SrMnPuO6 (space group P-31c); r2SCAN+U; ⟨V_Bader⟩(Sr) 17.7 Å³; ⟨V_Bader⟩(Mn) 6.7 Å³; ⟨V_Bader⟩(Pu) 14.2 Å³; ⟨V_Bader⟩(O) 15.0 Å³
beta-USi2 (space group P6/mmm), +1% biaxial strain in the (10-10) plane; DFT-PBEsol; min. optical phonon freq. at Γ (imag. as negative) 178.2 1/cm